Calculations on R-3m KNdS2(10-14) covered by P63/mmc zinc(0001) with r2SCAN+rVV10 with HSE06 band edges (remark: this method failed a lab check: a barrier's change between two metals on one substrate; 4f levels left out) yield a φ_Bn of 0.802 eV and a φ_Bp of 2.27 eV.
With r2SCAN meta-GGA, we obtain for the Mössbauer hyperfine parameters of 193Ir in PtIrZr6 (No. 139) an Ir isomer shift relative to Ir metal of 1.91 mm/s.
With r2SCAN+rVV10, we obtain for Ni2ZrCaAs2 (No. 194) a magnetization M of 0.00 μ_B/atom.
With HSE06 hybrid DFT, we obtain for the (010) facet of Al5CuRh6 (No. 65) (18.8 Å film) (remark: doubtful: it includes the strain energy of another functional's geometry) a surface energy per unit area of 2.35 J m-2.
Calculations on InNiNd (No. 189) with r2SCAN meta-GGA yield a ⟨q_Bader⟩(Nd) of 1.35 e, a ⟨q_Bader⟩(Ni) of -0.99 e and a ⟨q_Bader⟩(In) of -0.36 e.
Calculations on ScAgO2 (No. 194) (carriers: electrons) with PBEsol, with the gap widened to HSE06's yield an ε_∞ (scissor-corrected to the HSE06 gap) of 5.1 and an ε_static (E_g widened to the HSE06 value) of 12.8.
Calculations on Ta2Sr2K2Cs3O8F3 (No. 14) with PBE0 yield a magnetization M of 0.00 μ_B/atom.
With r2SCAN meta-GGA, we obtain for Pd25Ge9 (No. 147) (at 300 K) an upper cut-off frequency enclosing 50% of the integrated spectral thermal conductivity κ(ω) of 34 cm⁻¹ and an upper cut-off frequency enclosing 90% of the integrated spectral thermal conductivity κ(ω) of 127 cm⁻¹.
With r2SCAN meta-GGA, we obtain for LaRhPtIn2 (P4/nmm) a Bader volume averaged over La sites of 23.2 Å3, a Bader volume averaged over Rh sites of 22.1 Å3, a Bader volume averaged over Pt sites of 28.3 Å3 and a Bader volume averaged over In sites of 19.3 Å3.
With r2SCAN meta-GGA, we obtain for In5AlFe4Mn2 (No. 139) a magnetization M of 1.42 μ_B/atom.
Calculations on Ti3CoIr2Al6 (Cmmm) with DFT (PBEsol) yield an atomic volume of 14.3 Å³/atom.
Calculations on LaCo5Al2 (I4/mmm) with r2SCAN meta-GGA yield a lowest zone-centre optic mode frequency (negative when imaginary) of 80.73 cm⁻¹.
With DFT (PBEsol), we obtain for Ba5Nb3O13 (P63/m) a shear elastic modulus of 22 GPa and a Young's modulus of 59 GPa.
With anisotropic Eliashberg theory in r2SCAN, we obtain for Ti2Mg3LiB12 (No. 183) (spin-orbit: if heavy) a superconducting transition temperature from anisotropic Eliashberg theory in r2SCAN, including any correction for spin-orbit coupling of 41.5 K.
Calculations on Zr3GeO8 (No. 121) with r2SCAN (on a learned potential's structures, which DFT didn't relax again where its forces were small, with any size correction from that potential's own relaxations) yield a lowest energy barrier for long-range migration of interstitial Cu of 1.17 eV.
With r2SCAN+D3(BJ), we obtain for Zr3HfSTe7 (No. 156) (-0.8% biaxial strain in the (0001) plane) an out-of-plane strain ε_⊥ for the (0001) orientation of 0.408 %.